Calculated properties

Within r2SCAN, tetragonal LiCoP [P4/nmm] is found to have a volume of the conventional unit cell (6 atoms) of 78.42 Å³. monoclinic K₂Cu₂HgCl₆ [C2/m] was studied in r²SCAN+rVV10, where its volume of the conventional unit cell (22 atoms) equals 562.5 Å³. Within PBE+D3, orthorhombic CNSeCl [Pnma] is found to have a volume of the conventional unit cell (16 atoms) of 358.2 Å³. YScCF2 [P3m1] was studied in r²SCAN+rVV10, where its volume of the conventional unit cell (5 atoms) equals 65.85 Å³ and its volume per atom equals 13.17 Å³. Within PBEsol, orthorhombic WRuIr₂ [Amm2] is found to have a volume of the conventional unit cell (16 atoms) of 225.9 Å³. tetragonal Y₂Ru₃Ge₅ [P4/mnc] was studied in r2SCAN, where its volume of the conventional unit cell equals 690.8 Å³ and its number of formula units Z equals 4. Within r²SCAN+rVV10, Bi4Sb3Cl21 [R3] is found to have a volume of the conventional unit cell (hexagonal axes, 168 atoms) of 4890 Å³ and a volume per atom of 29.11 Å³. orthorhombic Sr(OH)F [Pmn2₁] was studied in r2SCAN, where its volume of the conventional unit cell (Z = 2) equals 116.6 Å³ and its volume per atom equals 14.57 Å³. Within r2SCAN, BaReO4 [I41/a] is found to have a volume of the conventional unit cell of 407.8 Å³ and a number of formula units Z of 4. hexagonal CuSnBi [P6₃mc] was studied in PET-OMAD-S (machine-learned potential), where its volume of the conventional unit cell (Z = 2) equals 143.2 Å³. Within PBEsol, Sc4NiPt3Pd4Zn2Cd2 [Fmm2] is found to have a volume of the conventional unit cell of 1008 Å³ and a number of formula units Z of 4. Mo4ZnSiC2 [P-6m2] was studied in PET-MAD-S 1.6 (machine-learned potential), where its volume of the conventional unit cell (8 atoms) equals 104.3 Å³. Within r2SCAN, tetragonal Pr₂Ti₂O₅S₂ [I4/mmm] is found to have a volume of the conventional unit cell of 349.6 Å³ and a number of formula units Z of 2. Within r2SCAN, LaCu2Si2 [I4/mmm] is found to have a volume of the conventional unit cell (10 atoms) of 170.3 Å³. hexagonal CePd₂Zn₃ [P6/mmm] was studied in PBEsol, where its volume of the conventional unit cell (Z = 1) equals 102.2 Å³. Sc2Hf5ZrN2 [Amm2] was studied in PET-OMat-S (machine-learned potential), where its volume of the conventional unit cell equals 372.8 Å³, its number of formula units Z equals 2 and its volume per atom equals 18.64 Å³. Within r2SCAN, monoclinic CsRbSc₆In₆(NO₂)₂F₄₀ [Pm] is found to have a volume of the conventional unit cell (60 atoms) of 831.0 Å³. monoclinic Sr₃WO₆ [P2₁/c] was studied in r2SCAN, where its volume of the conventional unit cell equals 295.0 Å³ and its number of formula units Z equals 2. orthorhombic LiClO₄ [Pnma] was studied in AM05, where its volume of the conventional unit cell equals 304.8 Å³ and its number of atoms in the cell equals 24. monoclinic AlNbO4 [C2/m] was studied in r2SCAN, where its volume of the conventional unit cell equals 282.2 Å³ and its number of atoms in the cell equals 24. MgAl15Hf7AsO40 [Pm] was studied in r²SCAN0, where its volume of the conventional unit cell (Z = 1) equals 702.7 Å³. Within LDA, theta-Ga₂Cu is found to have a volume of the conventional unit cell (Z = 1) of 47.06 Å³. trigonal NiCuSn₂ [P3̄m1] was studied in r2SCAN, where its volume of the conventional unit cell equals 70.84 Å³ and its number of atoms in the cell equals 4. Within PBEsol, SrCu3 [R-3m] is found to have a volume of the conventional unit cell (hexagonal axes, Z = 3) of 230.9 Å³. MgCNi3 [Pm-3m] was studied in PET-MAD-S 1.6 (machine-learned potential), where its volume of the conventional unit cell (Z = 1) equals 54.22 Å³. cubic Cs₃SO₄F [P4̄3m] was studied in HSE06, where its volume of the conventional unit cell (9 atoms) equals 213.5 Å³. tetragonal MgZn₂O₃ [I4̄m2] was studied in PET-OMat-S (machine-learned potential), where its volume of the conventional unit cell (Z = 2) equals 148.1 Å³. monoclinic LaNbO₄ [P2/c] was studied in HSE06, where its volume of the conventional unit cell equals 164.3 Å³, its number of atoms in the cell equals 12 and its volume per atom equals 13.69 Å³. Within MS0, WB [P21/m] is found to have a volume of the conventional unit cell of 40.98 Å³ and a number of formula units Z of 2. Within PBEsol, AgAlTe2 [I-42d] is found to have a volume of the conventional unit cell of 478.6 Å³ and a number of formula units Z of 4. tetragonal Rh₂ZnAl [P4/mmm] was studied in MACE-MPA-0 (machine-learned potential), where its volume of the conventional unit cell equals 54.63 Å³ and its number of atoms in the cell equals 4. monoclinic ordered Al₀.₅Ga₀.₅N [Cm] was studied in LDA, where its volume of the conventional unit cell (24 atoms) equals 256.6 Å³.